First-principles data

Task: estimate the r2SCAN result for In₂Mg₂LaCa₂ (R3̄m).
Answer: energy above the ground-state hull 56 meV atom⁻¹, cohesive energy (E_coh) 2.72 eV per atom, DOS(E_F) 0.43 per eV per atom, bare electronic specific heat coefficient γ 7.14 mJ/(mol K²) and density ρ 3.96 g/cm^3